{"formula": "NbMn8Ni3", "sg": "P3m1", "xc": "N12", "remark": "doubtful", "volume of the conventional unit cell [Å³]": 135.2, "number of formula units Z": 1}
{"formula": "B2 PdCu", "sg": "Pm-3m", "xc": "HSE", "volume of the conventional unit cell (2 atoms) [Å³]": 27.01}
{"formula": "Sc2MgSe4", "sg": "R3m, rhombohedral", "xc": "GGA-PBEsol", "volume of the conventional unit cell (hexagonal axes, Z = 3) [Å³]": 539.5}
{"formula": "DyCo4C4", "sg": "P42/n, tetragonal", "xc": "GGA-PBE", "volume of the conventional unit cell (18 atoms) [Å³]": 176.8}